Calculated properties

Sc2Rh3Au3 (Pmmm) | r2SCAN meta-GGA | shear modulus of elasticity: 73 GPa | E: 192 GPa
Cu2CoO4 (Fd-3m) | r2SCAN meta-GGA | shear modulus of elasticity: 65 GPa | E: 176 GPa